DFT results

With r2SCAN meta-GGA, we obtain for ZnAg2GeSe2S2 in C2 a unit cell volume of 367.9 Å³ and a number of atoms in the cell of 16.